Computed values

Within r2SCAN, with polar phonons by Feynman's polaron, zinc-blende MgSe [F-43m] is found to have a mass of the electrons' large polaron of 0.245 mₑ and a mass of the holes' large polaron of 2.039 mₑ. ZnSnF6 [R-3] was studied in r2SCAN, with polar phonons by Feynman's polaron, where its mass of the electrons' large polaron equals 1.198 mₑ. Within r2SCAN meta-GGA, LiHg2ScO4 [C2/m] is found to have a mass of the electrons' large polaron of 0.668 mₑ, a Fröhlich coupling α of the electrons of 1.57, a binding of the electrons' large polaron of 93.3 meV, a mean energy of the longitudinal polar phonons of 60 meV, an electronic permittivity behind the polarons of 5.04 and a static permittivity behind the polarons of 13.2. Within r2SCAN meta-GGA, NaTl4ScO4 [I-4] is found to have a mass of the electrons' large polaron of 0.944 mₑ, a Fröhlich coupling α of the electrons of 1.97, a binding of the electrons' large polaron of 68.9 meV, a mean energy of the longitudinal polar phonons of 34 meV, an electronic permittivity behind the polarons of 5.76 and a static permittivity behind the polarons of 17.1. NaPb2BrF4 [P4/mmm] was studied in r2SCAN meta-GGA, where its mass of the electrons' large polaron equals 0.734 mₑ, its Fröhlich coupling α of the electrons equals 3.07, its binding of the electrons' large polaron equals 99.8 meV, its Fröhlich coupling α of the holes equals 5.84, its mean energy of the longitudinal polar phonons equals 31 meV and its electronic permittivity behind the polarons equals 3.47. α-SnSe [Pnma] was studied in r2SCAN+rVV10, where its mass of the electrons' large polaron equals 0.259 mₑ, its mass of the holes' large polaron equals 0.386 mₑ, its Fröhlich coupling α of the electrons equals 0.43, its binding of the electrons' large polaron equals 9.4 meV, its Fröhlich coupling α of the holes equals 0.53 and its binding of the holes' large polaron equals 11.6 meV.